Compound & Symmetry & Theory & Hydrogenic donor binding energy [meV] & a$_{B}$* of a hydrogen-like donor [angstrom] & ε$_{static}$ (point-charge screening) \\
\hline
chalcopyrite AgAlSe2 & I-42d & DFT (r2SCAN) & 33.25 & 25.7 & 8.4 \\